DFT results

With r²SCAN, we obtain for PdSiS (Pca21) a Debye temperature from elastic constants of 452.9 K.
Calculations on Ti2TaGe6 (C222) with GGA-PBEsol yield a Debye temperature from elastic constants of 475.5 K.
Calculations on ZnCu6Au5 (Immm, no. 71) with GGA-PBEsol yield a Debye temperature from elastic constants of 226.4 K.
With DFT-LDA, we obtain for VAu3 (Pm-3m) (on the lattice of VPt3) (remark: doubtful) a Debye temperature from elastic constants of 178.9 K.
Calculations on WV2TaC4 (Pmm2) with GGA-PBEsol yield a Debye temperature from elastic constants of 696.4 K.
With r²SCAN, we obtain for Si5Se7 (C2/m) (remark: doubtful: it relaxed to a cell whose proportions differ from the given one's by over 8%) a Debye temperature from elastic constants of 236.4 K.
Calculations on Ga3AlMg2O8 (R-3m, no. 166) with GGA-PBEsol yield a Debye temperature from elastic constants of 635.0 K.
Calculations on Co3MnLa2Ge4 (C222, no. 21) with PET-OMat-S (machine-learned potential) yield a Debye temperature from elastic constants of 314.6 K.